Calculated properties

Ca$_6$AuBi$_5$ [Cmmm] was studied in r2SCAN+rVV10, where its bandwidth of hyperbolic dispersion equals 0.00 eV and its average interband ε₂ between 800 and 2500 nm equals 17.

Within r2SCAN meta-GGA, PdZn$_2$ [Cmcm] is found to have a bandwidth of hyperbolic dispersion of 0.00 eV and an average interband ε₂ between 800 and 2500 nm of 30.

Within r2SCAN meta-GGA, Mg$_4$Ga$_5$Al$_2$ [P2/m] is found to have a bandwidth of hyperbolic dispersion of 0.00 eV and an average interband ε₂ between 800 and 2500 nm of 73.

Ag$_5$GaAl [Cmcm] was studied in r2SCAN meta-GGA, where its bandwidth of hyperbolic dispersion equals 0.00 eV and its average interband ε₂ between 800 and 2500 nm equals 48.

Within r2SCAN meta-GGA, ZnGa$_6$Sn$_2$ [C2/m] is found to have a bandwidth of hyperbolic dispersion of 0.00 eV and an average interband ε₂ between 800 and 2500 nm of 75.

Within r2SCAN meta-GGA, Pt$_9$In$_2$Bi [P4/mmm] is found to have a bandwidth of hyperbolic dispersion of 0.00 eV and an average interband ε₂ between 800 and 2500 nm of 36.

V$_2$Mo$_6$Al [C2/m] was studied in r2SCAN meta-GGA, where its bandwidth of hyperbolic dispersion equals 0.00 eV and its average interband ε₂ between 800 and 2500 nm equals 69.

Within r2SCAN meta-GGA, ScZr$_2$Pd$_2$ [P4/mbm] is found to have a bandwidth of hyperbolic dispersion of 0.00 eV and an average interband ε₂ between 800 and 2500 nm of 50.

CdPaI2F6 [Cmmm] was studied in r2SCAN+rVV10, where its bandwidth of hyperbolic dispersion equals 2.75 eV and its average interband ε₂ between 800 and 2500 nm equals 0.05.

La$_2$Pt$_8$As [Amm2] was studied in r2SCAN meta-GGA, where its bandwidth of hyperbolic dispersion equals 0.00 eV and its average interband ε₂ between 800 and 2500 nm equals 44.

Zr$_5$Co$_2$Au$_2$ [Cmce] was studied in r2SCAN meta-GGA, where its bandwidth of hyperbolic dispersion equals 0.00 eV and its average interband ε₂ between 800 and 2500 nm equals 47.

Within r2SCAN meta-GGA, Sr$_3$Al$_2$TiO$_9$ [P$\bar{3}$m1] is found to have a bandwidth of hyperbolic dispersion of 0.00 eV and an average interband ε₂ between 800 and 2500 nm of 2.8.